DFT results

With SevenNet-l3i5+D3(BJ) (machine-learned potential), we obtain for Hg replacing Zn in SrZn2O3 [#71] (1-in-18 replacement) a substitution energy E_sub of 3.07 eV.

Calculations on As_Si at the NiSi2(110)/Si(110) interface (impurity sheet density 1.59×10¹⁴ cm⁻²) with HSE06 hybrid DFT (remark: a nearly equal site gives another shift; an idealized interface; the same calculation in r2SCAN failed its lab check) yield a segregation energy from bulk Si of -0.61 eV, a ΔE_seg (NiSi2 bulk → interface) of -0.76 eV, an energy to move the dopant from the silicon interior to the NiSi2 interior of 0.15 eV and an electron barrier change due to interface doping, ΦBn(doped) − ΦBn(clean) of -0.32 eV.

Calculations on Ti6RuAs2 [#189] with r2SCAN meta-GGA yield a magnitude of e²qQ/h at the As site of 10.5 MHz and an As NQR frequency ν_NQR (highest line) of 5.23 MHz.

Calculations on a Te-on-Zn antisite defect in Zn5TeSe4 [#119] (atomic position 4e: 0, 0, 0.19) with HSE06 hybrid DFT (remark: further charges may be stable) yield a (2+/1+) CTL above the VBM of 0.37 eV, a (2+/1+) CTL below the CBM of 1.70 eV, a (1+/0) CTL above the VBM of 0.63 eV, a (1+/0) CTL below the CBM of 1.44 eV, a (0/2−) CTL above the VBM of 1.88 eV and a (0/2−) CTL below the CBM of 0.18 eV.

Calculations on Sr2Rh3PdSn4 [#115] with r2SCAN meta-GGA (remark: metallic, and in good metals electrons carry most of the heat) yield a bulk-to-shear modulus ratio of 5.56, a longitudinal wave velocity of 3.87 km s⁻¹, a transverse wave speed cT of 1.47 km s⁻¹, an average sound speed v_avg of 1.67 km s⁻¹, a Debye temperature θD of 176 K and an amorphous limit of the lattice thermal conductivity of 0.48 W/(m K).

Calculations on LaMg2GaSn [#107] with r2SCAN meta-GGA yield a shear modulus μ of 29.3 GPa, a tensile modulus of 75.0 GPa, a transverse contraction ratio of 0.28, a theoretical density of 5.05 g/cm3, a bulk modulus B of 56.1 GPa and an AU of 0.11.

Calculations on NbMoAs2 [#7] with r2SCAN+SOC yield an E_f of -0.51 eV atom⁻¹.

Calculations on ZnMnTi2O6 [#146] with r2SCAN+U yield an asymptotic Curie temperature of -12 K.

Calculations on conduction-band electrons in indium oxide [#60] with r2SCAN + spin-orbit coupling yield a Seebeck coefficient (1e+18 cm⁻³ doping, 300 K) of -274 uV/K, a Seebeck coefficient (1e+19 cm⁻³ doping, 300 K) of -107 uV/K and a Seebeck coefficient (1e+20 cm⁻³ doping, 300 K) of -28 uV/K.

Calculations on Rb4PaF10 [#12] with r2SCAN meta-GGA yield an E_f of -3.30 eV atom⁻¹.

With r2SCAN+rVV10, we obtain for BaYSe2 [R3m] a D(EF) of 0.60 per eV per atom.

Calculations on BaAg2ZrS4 [#23] with r2SCAN+rVV10 yield an E_f of -1.32 eV atom⁻¹.